Computed values

formula  symmetry  method  remark  result
CrF$_{6}$Ti  R-3  PET-OMat-S (machine-learned potential)  doubtful: it relaxed to a cell whose proportions differ from the given one's by over 8%  unit cell volume (hexagonal axes, 24 atoms) 380.0 Å³; volume per atom 15.84 Å³
CdNaO$_{4}$P  I-4  r2SCAN meta-GGA  -  unit cell volume 215.7 Å³; number of formula units Z 2